r2SCAN gives trigonal Co₂In₃La₉ (P3̄m1) a NN La–Co separation of 2.62 Å and a NN La–In separation of 3.69 Å.